DFT results

| Compound | System | Theory | Remark | Result | measured |
|---|---|---|---|---|---|
| Si(111) contacted by Ni2Si, with Ag segregated at the interface | - | r2SCAN with HSE06 band edges | this method failed its lab check | n-type Schottky barrier 0.57 eV; p-type Schottky barrier 0.55 eV | - |
| ferroelectric orthorhombic HfO2(110) contacted by 1T'-MoTe2(001) | - | r2SCAN+rVV10 with HSE06 band edges | this method failed a lab check: a barrier's change between two metals on one substrate | n-type Schottky barrier 3.72 eV; p-type Schottky barrier 2.32 eV | - |
| AlAs(110) contacted by PdGe | - | r2SCAN with HSE06 band edges | this method failed a lab check: a barrier's change between two contacts on one III–V crystal; this method failed a lab check: a barrier's change between two nitrides or other such compounds on Si or Ge | n-type Schottky barrier 0.96 eV; p-type Schottky barrier 1.04 eV | - |
| Ni3Sn4 on ZnTe(001) | - | r2SCAN with HSE06 band edges | this method failed its lab check | n-type Schottky barrier 1.45 eV; p-type Schottky barrier 0.50 eV | - |
| Pbam Y4C5(100) on F-43m ZnSe(110) | - | r2SCAN+rVV10 with HSE06 band edges | this method failed a lab check: a barrier's change between two metals on one substrate | n-type Schottky barrier 0.77 eV; p-type Schottky barrier 1.57 eV | - |
| NiBr2(0001) contacted by Pt(111) | - | r2SCAN+rVV10 with HSE06 band edges | this method failed a lab check: a barrier's change between two metals on one substrate | n-type Schottky barrier 1.35 eV; p-type Schottky barrier 1.93 eV | - |
| Pt on Si(111) | - | r2SCAN with HSE06 band edges | - | n-type Schottky barrier 0.665 eV; p-type Schottky barrier 0.454 eV | Pt on Si: Schottky barrier for electrons 0.9 eV (n-type, typical value), Schottky barrier for holes 0.25 eV (300 K, p-type) |
| 1L ZrNCl contacted by Ta(111) | - | r2SCAN+rVV10 with HSE06 band edges | this method failed a lab check: a barrier's change between two contacts, against spectra | n-type Schottky barrier -0.137 eV; p-type Schottky barrier 3.02 eV | - |
| 4H-SiC–a-Sn0.9Si0.1O2 interface | - | r2SCAN with hybrid band edges | a learned potential made the glass; this method failed a lab check: barrier for electrons | band offset CBM(insulator) − CBM(semiconductor) -1.979 eV | - |
| BP(110) contacted by La2Ni3 | - | r2SCAN with HSE06 band edges | this method failed its lab check | n-type Schottky barrier 1.31 eV; p-type Schottky barrier 0.64 eV | - |
| SrP(10-10) contacted by Au(110) | - | r2SCAN+rVV10 with HSE06 band edges | this method failed a lab check: a barrier's change between two metals on one substrate | n-type Schottky barrier 0.815 eV; p-type Schottky barrier 0.321 eV | - |
| Pbam Ru5Si3(010) on I41/amd NbBO4(100) | - | r2SCAN+rVV10 with HSE06 band edges | this method failed a lab check: a barrier's change between two metals on one substrate | n-type Schottky barrier 0.977 eV; p-type Schottky barrier 3.33 eV | - |
| ZrGe2 on β-Ga2O3(001) | - | r2SCAN with HSE06 band edges | this method failed its lab check | n-type Schottky barrier -0.02 eV; p-type Schottky barrier 4.20 eV | - |
| Ba on AlP(001) | - | r2SCAN with HSE06 band edges | this method failed a lab check: a barrier's change between two contacts on one III–V crystal; this method failed a lab check: a barrier's change between two nitrides or other such compounds on Si or Ge | n-type Schottky barrier 0.662 eV; p-type Schottky barrier 1.60 eV | - |
| Fm-3m Cu(111) on P-3m1 SnSe2(0001) | - | r2SCAN+rVV10 with HSE06 band edges | this method failed a lab check: a barrier's change between two metals on one substrate | n-type Schottky barrier 0.135 eV; p-type Schottky barrier 1.13 eV | - |
| interstitial H atom at the interface between C54-TiSi2(010) and the Si(001) substrate | 1.35×10¹⁴/cm² | HSE06 hybrid DFT | an idealized interface; the same calculation in r2SCAN failed its lab check | electron Schottky barrier height 0.34 eV; valence-band Schottky barrier 0.81 eV | - |
| AlN(10-10) contacted by MgAg | - | r2SCAN with HSE06 band edges | this method failed its lab check | n-type Schottky barrier 2.74 eV; p-type Schottky barrier 2.87 eV | - |
| YOF(0001)/V(110) interface | - | r2SCAN+rVV10 with HSE06 band edges | - | n-type Schottky barrier 2.35 eV | - |
| LaZn5 on GaN(000-1) | - | r2SCAN with HSE06 band edges | this method failed its lab check | n-type Schottky barrier 1.04 eV; p-type Schottky barrier 2.11 eV | - |
| NiSi2 on ZnS(110) | - | r2SCAN with HSE06 band edges | this method failed a lab check: a barrier's change between two contacts on one III–V crystal; this method failed a lab check: a barrier's change between two nitrides or other such compounds on Si or Ge | n-type Schottky barrier 1.70 eV; p-type Schottky barrier 1.66 eV | - |
| 6H-SiC(0001) contacted by OsO2 | - | r2SCAN with HSE06 band edges | this method failed its lab check | n-type Schottky barrier 1.69 eV; p-type Schottky barrier 1.22 eV | - |
| LaNi3 on InAlAs2(001) | - | r2SCAN with HSE06 band edges | this method failed its lab check | n-type Schottky barrier 0.13 eV; p-type Schottky barrier 1.23 eV | - |
| amorphous Si0.7Ta0.3O1.84N0.2 on 4H-SiC | - | r2SCAN with hybrid band edges | a learned potential made the glass; this method failed a lab check: barrier for electrons | band offset CBM(insulator) − CBM(semiconductor) 1.71 eV | - |
| As in place of Si at the interface of TiC(111) on 4H-SiC(000-1) | 3.05×10¹⁴ per cm² | r2SCAN meta-GGA | a nearly equal site gives another shift; the Fermi level reaches a band edge; the cell has a built-in field; an idealized interface; this method failed its lab check on Si and Ge | electron Schottky barrier height -0.30 eV; valence-band Schottky barrier 2.90 eV | - |
| monoclinic HfO2(10-1) contacted by Pt(100) | - | r2SCAN+rVV10 with HSE06 band edges | this method failed a lab check: a barrier's change between two metals on one substrate | n-type Schottky barrier 3.04 eV; p-type Schottky barrier 2.62 eV | Pt on HfO2: Schottky barrier for electrons 3.3 eV (film, from band gap minus valence band offset, XPS), Schottky barrier for holes 2.8 eV (film, valence band top relative to Pt Fermi level, XPS) |
| 1L WSe2 contacted by Os(0001) | - | r2SCAN+rVV10 with HSE06 band edges | this method failed a lab check: a barrier's change between two contacts, against spectra | n-type Schottky barrier 0.863 eV; p-type Schottky barrier 0.886 eV | - |
| BaS3(100) contacted by V3B2(100) | - | r2SCAN+rVV10 with HSE06 band edges | this method failed a lab check: a barrier's change between two metals on one substrate | n-type Schottky barrier 0.67 eV; p-type Schottky barrier 1.78 eV | - |
| CuZn on 4H-SiC(000-1) | - | r2SCAN with HSE06 band edges | this method failed its lab check | n-type Schottky barrier 2.84 eV; p-type Schottky barrier 0.30 eV | - |
| LaGe on CdTe(110) | - | r2SCAN with HSE06 band edges | this method failed its lab check | n-type Schottky barrier -0.19 eV; p-type Schottky barrier 1.43 eV | - |
| RuSi(110) contacted by LuPd(110) | - | r2SCAN+rVV10 with HSE06 band edges | this method failed a lab check: a barrier's change between two metals on one substrate | n-type Schottky barrier 0.453 eV; p-type Schottky barrier 0.243 eV | - |
| GaN(0001) contacted by TiIr | - | r2SCAN with HSE06 band edges | this method failed its lab check | n-type Schottky barrier 0.82 eV; p-type Schottky barrier 2.33 eV | - |
| CdSe(000-1) contacted by RhSb | - | r2SCAN with HSE06 band edges | this method failed its lab check | n-type Schottky barrier 0.33 eV; p-type Schottky barrier 1.09 eV | - |